Computed values

| crystal | symmetry | system | theory | remark | magnetic moment per atom [μ_B/atom] | lab value |
|---|---|---|---|---|---|---|
| LuCuO2 | R-3m, No. 166 | - | r2SCAN+U | - | 0.00 | - |
| L21 Ru2MnGa | - | - | BLYP | in its own antiferromagnetic order | 0.00 | - |
| RbNi18Al12Te2 | P4/mmm, No. 123 | - | DFT (r2SCAN) | - | 0.00 | - |
| Li5Ni2Fe5O12 | Cm | - | r2SCAN+U | - | 0.00 | - |
| Co2TlSe2 (101) | I4/mmm, No. 139 | t_film = 3.6 Å | hybrid DFT (HSE06) | doubtful | 0.95 | - |
| CuZnVO4(OH) | P212121, No. 19 | - | DFT (r2SCAN) | the magnetic order is undecided | 0.11 | - |
| MoNi12Al3 | P4/mmm, No. 123 | - | DFT (r2SCAN) | - | 0.07 | - |
| Mn2FeCr3O8 | R-3m, No. 166 | - | r2SCAN+U | - | 0.00 | MnFe0.5Cr1.5O4 (alloy, spinel, Fd-3m): saturation moment per atom = 0.111 μB |
| Fr2Np3O8(TeO3)2 | P-1 | - | r2SCAN+U | - | 0.00 | - |
| Ti4RhAg | P4/mmm, No. 123 | - | DFT (r2SCAN) | - | 0.00 | - |
| ScTiN2 | P4/mmm | - | DFT (r2SCAN) | - | 0.00 | - |
| Rb3NpSn2Te6 | C2/m, No. 12 | - | r2SCAN+rVV10 | - | 0.00 | - |
| Sr3Fe2O5 | Immm, No. 71 | - | r2SCAN+U | - | 0.00 | - |
| Sr3LaGa2Ir2As2O6 | P4mm | - | DFT (r2SCAN) | - | 0.00 | - |
| C5H5CoN7O2 | P21/c, No. 14 | - | r2SCAN+rVV10 | - | 0.15 | - |
| SrRu8O20 | P-421m, No. 113 | - | DFT (r2SCAN) | - | 0.00 | - |
| TiGeNbTe4 | Cm, No. 8 | - | r2SCAN+rVV10 | - | 0.00 | - |
| TiCoRhAl | F-43m, No. 216 | - | DFT (r2SCAN) | - | 0.00 | - |
| CaMn4Ge6 (100) | I-42m, No. 121 | t_film = 9.5 Å | DFT (PBEsol) | - | 0.69 | - |
| MnH2P2O7 | C2/c, No. 15 | - | r2SCAN+U | - | 0.00 | - |
| FeCo4 | I4/m, No. 87 | - | DFT (r2SCAN) | - | 2.10 | Fe0.2Co0.8 (alloy): saturation moment per atom = 1.95 μB |
| Sr2MnReO6 | Fm-3m, No. 225 | - | BEEF-vdW | doubtful | 0.29 | Sr2MnReO6 (double perovskite, P21/c): saturation moment per atom = 0.28 μB (4.2 K, at 5 T) |
| NaBa2La5Zn16Al8 | P4/mmm, No. 123 | - | r2SCAN+rVV10 | - | 0.00 | - |
| Zn2PdO3 | Immm, No. 71 | - | r2SCAN+rVV10 | - | 0.00 | - |